* Pt4Cu3Sb (space group I4/mmm): r2SCAN unit cell volume (Z = 2) 232.0 Å³, volume per atom 14.50 Å³
* Hg4Se3Te (space group #25): LDA unit cell volume 236.1 Å³, number of formula units Z 1
* barium yttrium bismuth oxide (Ba2YBiO6) (space group #148): r2SCAN unit cell volume (hexagonal axes) 476.1 Å³, number of formula units Z 3, volume per atom 15.87 Å³
* monoclinic AlNbO4: r2SCAN unit cell volume 281.8 Å³, number of atoms in the cell 24
* ordered In2Si0.5Ge1.5O7 (space group #166): PBEsol unit cell volume (hexagonal axes) 681.1 Å³, number of atoms in the cell 66
* LaInCN2O2 (space group #156): LDA unit cell volume 99.70 Å³, number of formula units Z 1
* ordered Ba0.5Ca0.5PdP (space group #164): r2SCAN unit cell volume (6 atoms) 132.3 Å³
* chromium titanium nitride (Cr3TiN4) (space group #187): r2SCAN unit cell volume (Z = 1) 67.04 Å³, volume per atom 8.380 Å³
* Ra3SrS4 (space group Cmmm): PET-MAD-S 1.6 (machine-learned potential) unit cell volume 539.0 Å³, number of atoms in the cell 16
* lanthanum iron aluminum oxide (La2FeAlO6) (space group #225): PBEsol unit cell volume (40 atoms) 442.4 Å³
* In3AsSb2 (space group Imm2): r2SCAN unit cell volume (Z = 2) 394.5 Å³
* Y4Hf3Ge3O18 (space group #8): MACE-MPA-0 (machine-learned potential) unit cell volume (56 atoms) 726.2 Å³, volume per atom 12.97 Å³
* BaAlBO3F2 (space group P63/m): PBEsol unit cell volume 192.4 Å³, number of atoms in the cell 16
* Mo2S3Te (space group #187): PBE+D3(BJ) unit cell volume 225.2 Å³, number of formula units Z 2
* ZrMoSi (space group Fmmm): PBEsol unit cell volume 402.3 Å³, number of formula units Z 8
* strontium magnesium sulfide (Sr2Mg3S5) (space group #166): r2SCAN unit cell volume (hexagonal axes) 639.6 Å³, number of formula units Z 3, volume per atom 21.32 Å³